| formula | space group | theory | result |
|---|---|---|---|
| Zr$_{2}$MoIr | #225 | r2SCAN meta-GGA | interband ε2 (0.5 eV) 42; interband ε2 (0.75 eV) 23; interband ε2 (1 eV) 24; interband ε2 (1.25 eV) 23; interband ε2 (1.5 eV) 23; interband ε2 (2 eV) 24 |
| V3Mo3Si2 | Pmm2 | r2SCAN meta-GGA | interband ε2 (3 eV) 26; interband ε2 (5 eV) 9.8 |
| MgRuGa | #38 | r2SCAN meta-GGA | interband ε2 (3 eV) 8.9; interband ε2 (5 eV) 13 |
| PdAu$_{6}$Al | #38 | r2SCAN meta-GGA | interband ε2 (0.5 eV) 155; interband ε2 (0.75 eV) 58; interband ε2 (1 eV) 35; interband ε2 (1.25 eV) 22; interband ε2 (1.5 eV) 15; interband ε2 (2 eV) 9.4 |
| rock-salt SmBi | - | r2SCAN+rVV10 | interband ε2 (0.5 eV) 4.6; interband ε2 (0.75 eV) 7.6; interband ε2 (1 eV) 17; interband ε2 (1.25 eV) 15; interband ε2 (1.5 eV) 13; interband ε2 (2 eV) 12 |
| WSi | #198 | r2SCAN meta-GGA | interband ε2 (3 eV) 19; interband ε2 (5 eV) 12 |
| La2Ir4PdGe3 | P-4m2 | r2SCAN meta-GGA | interband ε2 (0.5 eV) 81; interband ε2 (0.75 eV) 32; interband ε2 (1 eV) 29; interband ε2 (1.25 eV) 30; interband ε2 (1.5 eV) 30; interband ε2 (2 eV) 18 |
| Ni3AuZn2 | P4/mmm | r2SCAN meta-GGA | interband ε2 (0.5 eV) 60; interband ε2 (0.75 eV) 55; interband ε2 (1 eV) 40; interband ε2 (1.25 eV) 27; interband ε2 (1.5 eV) 20; interband ε2 (2 eV) 13 |
| SrRh$_{3}$Si$_{2}$ | #74 | r2SCAN meta-GGA | interband ε2 (3 eV) 9.1; interband ε2 (5 eV) 6.9 |
| PtAu5 | Cmmm | r2SCAN meta-GGA | interband ε2 (0.5 eV) 20; interband ε2 (0.75 eV) 9.5; interband ε2 (1 eV) 12; interband ε2 (1.25 eV) 14; interband ε2 (1.5 eV) 13; interband ε2 (2 eV) 13 |
| WMo$_{5}$ | #65 | r2SCAN meta-GGA | interband ε2 (0.5 eV) 20; interband ε2 (0.75 eV) 21; interband ε2 (1 eV) 21; interband ε2 (1.25 eV) 18; interband ε2 (1.5 eV) 21; interband ε2 (2 eV) 31 |
| YZnGa | Imm2 | r2SCAN meta-GGA | interband ε2 (0.5 eV) 37; interband ε2 (0.75 eV) 16; interband ε2 (1 eV) 11; interband ε2 (1.25 eV) 15; interband ε2 (1.5 eV) 28; interband ε2 (2 eV) 11 |
| YCuAuSi$_{2}$ | #119 | r2SCAN meta-GGA | interband ε2 (3 eV) 16; interband ε2 (5 eV) 9.0 |
| La$_{4}$ZnSe$_{2}$S | #10 | r2SCAN+rVV10 | interband ε2 (0.5 eV) 41; interband ε2 (0.75 eV) 29; interband ε2 (1 eV) 29; interband ε2 (1.25 eV) 23; interband ε2 (1.5 eV) 14; interband ε2 (2 eV) 5.4 |
| Sr4Pd3Sn | Pmm2 | r2SCAN meta-GGA | interband ε2 (3 eV) 8.5; interband ε2 (5 eV) 3.5 |
| PrPdSn | Pnma | r2SCAN meta-GGA | interband ε2 (3 eV) 10; interband ε2 (5 eV) 7.4 |
| Rh$_{4}$BeSi$_{2}$ | #123 | r2SCAN meta-GGA | interband ε2 (3 eV) 12; interband ε2 (5 eV) 7.4 |
| SrCu$_{4}$SbP$_{2}$ | #123 | r2SCAN meta-GGA | interband ε2 (3 eV) 6.2; interband ε2 (5 eV) 8.5 |
| Sc$_{4}$SeS$_{4}$ | #12 | r2SCAN meta-GGA | interband ε2 (0.5 eV) 11; interband ε2 (0.75 eV) 6.7; interband ε2 (1 eV) 4.8; interband ε2 (1.25 eV) 3.6; interband ε2 (1.5 eV) 2.4; interband ε2 (2 eV) 1.5 |
| TaPd$_{14}$Cu | #123 | r2SCAN meta-GGA | interband ε2 (3 eV) 14; interband ε2 (5 eV) 5.9 |
| MgNb$_{2}$Pt$_{9}$ | #123 | r2SCAN meta-GGA | interband ε2 (0.5 eV) 23; interband ε2 (0.75 eV) 34; interband ε2 (1 eV) 45; interband ε2 (1.25 eV) 38; interband ε2 (1.5 eV) 34; interband ε2 (2 eV) 35 |
| Sc$_{2}$HfAuN | #123 | r2SCAN meta-GGA | interband ε2 (0.5 eV) 33; interband ε2 (0.75 eV) 18; interband ε2 (1 eV) 16; interband ε2 (1.25 eV) 15; interband ε2 (1.5 eV) 15; interband ε2 (2 eV) 13 |
| Nb$_{7}$Ru$_{6}$B$_{8}$ | #175 | r2SCAN meta-GGA | interband ε2 (0.5 eV) 48; interband ε2 (0.75 eV) 49; interband ε2 (1 eV) 39; interband ε2 (1.25 eV) 35; interband ε2 (1.5 eV) 38; interband ε2 (2 eV) 35 |
| Cu9Zn2Ga | P4/mmm | r2SCAN meta-GGA | interband ε2 (0.5 eV) 65; interband ε2 (0.75 eV) 20; interband ε2 (1 eV) 8.5; interband ε2 (1.25 eV) 4.6; interband ε2 (1.5 eV) 3.0; interband ε2 (2 eV) 3.6 |
| LaMg$_{4}$Ru | #51 | r2SCAN meta-GGA | interband ε2 (3 eV) 9.4; interband ε2 (5 eV) 4.6 |
| Lu$_{3}$NiGa$_{5}$ | #189 | r2SCAN meta-GGA | interband ε2 (0.5 eV) 33; interband ε2 (0.75 eV) 29; interband ε2 (1 eV) 26; interband ε2 (1.25 eV) 22; interband ε2 (1.5 eV) 25; interband ε2 (2 eV) 26 |
| TaFeNiRu | #47 | r2SCAN meta-GGA | interband ε2 (3 eV) 25; interband ε2 (5 eV) 11 |
| Pd$_{5}$SnSe | #123 | r2SCAN meta-GGA | interband ε2 (0.5 eV) 38; interband ε2 (0.75 eV) 26; interband ε2 (1 eV) 34; interband ε2 (1.25 eV) 27; interband ε2 (1.5 eV) 30; interband ε2 (2 eV) 18 |
| ZnGaAl$_{2}$ | #123 | r2SCAN meta-GGA | interband ε2 (0.5 eV) 72; interband ε2 (0.75 eV) 65; interband ε2 (1 eV) 24; interband ε2 (1.25 eV) 21; interband ε2 (1.5 eV) 41; interband ε2 (2 eV) 28 |
| La$_{2}$Pt$_{4}$In$_{3}$Sn | #115 | r2SCAN meta-GGA | interband ε2 (3 eV) 8.4; interband ε2 (5 eV) 7.6 |
| BaYPt$_{2}$ | #123 | r2SCAN meta-GGA | interband ε2 (0.5 eV) 14; interband ε2 (0.75 eV) 11; interband ε2 (1 eV) 6.8; interband ε2 (1.25 eV) 7.2; interband ε2 (1.5 eV) 16; interband ε2 (2 eV) 18 |
| ordered Mg$_{0.75}$Zn$_{0.25}$Ga$_{3}$ | #123 | r2SCAN meta-GGA | interband ε2 (3 eV) 6.7; interband ε2 (5 eV) 1.6 |